Computed values

triclinic La2Co (P-1, No. 2) was studied in r²SCAN, where its local magnetic moment on Co equals 0.43 μB.
tetragonal LaYRu2Si2 (P4mm, No. 99) was studied in PBEsol, where its frequency of the lowest Γ-point optical mode (negative values denote imaginary frequencies) equals 110.9 cm^-1, its phonon-limited in-plane resistivity ρab at room temperature equals 79.26 micro-ohm cm, its c-axis electron-phonon resistivity at room temperature equals 46.01 micro-ohm cm, its total EPC strength λ equals 0.429 and its 300 K electron mean free path equals 2.910 nm.
triclinic C32H34Cl4O6W2 (P-1, No. 2) was studied in HSE06, where its calculated direct gap Eg^dir equals 3.06 eV, its calculated SOC-corrected band gap equals 3.03 eV and its calculated lowest direct bandgap including spin-orbit interaction equals 3.05 eV.
Within r²SCAN, the hexagonal SmAuIn(11-21) surface (P-62m, No. 189) is found to have a H adsorption energy (r2SCAN) of -0.623 eV, an E_ads of CO (r2SCAN) of -1.19 eV and a r2SCAN adsorption energy of H relative to that of CO of 0.57 eV.
Within r²SCAN+rVV10, monoclinic ScSb3S6 (P21/m, No. 11) is found to have an elastic stiffness constant C46 of 10.0 GPa.
monoclinic BaCuBe2F8 (C2/m, No. 12) was studied in r²SCAN+U, where its atomic volume equals 13.3 Å³/atom.
Vanadium on the magnesium site in chalcopyrite magnesium silicon arsenide (1 in every 10 substituted) was studied in PBEsol, where its total spin moment ms of the cell equals 3 μB and its maximum local spin moment equals 2.263 μB.
rhombohedral CdPbSSe (R3m, No. 160) was studied in LDA, where its conduction-band effective mass equals 0.20 m_e.
Within r²SCAN with HSE06 band edges, a V_S center in tetragonal AgGaSiS4 (I-4, No. 82) is found to have a photoluminescence linewidth at room temperature for recombination of a valence-band hole with the defect in charge state -1 of 0.34 eV.
Within r²SCAN+rVV10, orthorhombic CrPt2 (Immm, No. 71) (remark: not the ground state; doubtful) is found to have an atomic volume of 13.8 Å³/atom.
trigonal AcFeIO6 (P312, No. 149) was studied in r²SCAN, where its hole effective mass in the ab plane equals 5.2 m_e.
Within r²SCAN, Li2LaYSe4 (P2/m) is found to have a convex hull distance ΔE_hull of 26 meV/atom, a cohesive energy of 4.62 eV per atom and a theoretical density of 4.69 g/cc.
Within r²SCAN, a randomly substituted solid solution of LaLuxSc1−xO3 (x = 0.375) (Pnma, No. 62) is found to have a mixing enthalpy of 7.3 meV/atom, an interaction parameter Ω of 0.156 eV per shared site, a theoretical density of 6.74 g/cc and a volume expansion relative to Vegard's rule of 0.1 %.
Within r²SCAN, Mg3Pd20Si6 (Fm-3m) is found to have a real part of the relative permittivity at 633 nm of -8.4 and an ε2 at 633 nm of 15.
hexagonal CaZnSn (P63mc, No. 186) was studied in HSE06, where its calculated SOC-corrected band gap equals 0.00 eV.
Within r²SCAN, TiRe (Pm-3m) is found to have a calculated SOC-corrected band gap of 0.00 eV.